amorphous Y0.9Al0.1O1.5 on Ge
functional: dielectric-dependent PBE0
remark: a learned potential made the glass; this method failed its lab check
calculated insulator band gap: 5.844 eV

Ba3Ga3Ge2 (Cmcm)
functional: r²SCAN
bare plasma frequency ω_pl: 2.12 eV
root-mean-square Fermi velocity: 4.49 ×10⁵ m/s
ρ_0λ product: 51.4 ×10⁻¹⁶ Ω m²
lowest free-carrier plasma energy: 1.02 eV
largest principal plasma frequency: 3.14 eV
resistivity–mean free path product along the best axis: 24.7 ×10⁻¹⁶ Ω m²

Sr2SnO4 (Cmce), (110) facet, slab thickness = 10.4 Å
functional: WC
surface ionization energy: 4.87 eV

CaV2O6 (C222)
functional: r2SCAN + spin-orbit coupling
energy separation of the spin-split valence bands: 0.00 meV
spin splitting of the conduction band: 0.00 meV

Y2RhCu (Fm-3m)
functional: r²SCAN
position of the reflectivity dip: 560 nm
reflectance at the dip: 39 %

Sr3TeS2 (P-3m1), at T = 300 K
functional: r2SCAN+rVV10
phonon frequency below which 50% of the heat is carried: 56 cm-1
phonon frequency below which 90% of the heat is carried: 117 cm-1

B3N2P (Imm2)
functional: r²SCAN
frequency of the lowest Γ-point optical mode (negative values denote imaginary frequencies): 385.0 cm-1

Be2SiON2 (Pmc21)
functional: r²SCAN
calculated bandgap energy: 5.67 eV

Bi2O2(SeO4) (Ccce), (011) facet, top layer O, then Bi
functional: r²SCAN
azimuthally averaged tensile surface stress: -0.1 N/m

CuZnPdF6 (P-31c)
functional: r²SCAN
net spin moment: 0.11 μB/atom

KGeP (R3m)
functional: GGA-PBEsol
volume: 24.7 Å3/atom

CaFeSb2O6 (R3)
functional: PBEsol+SOC
calculated bandgap energy: 0.00 eV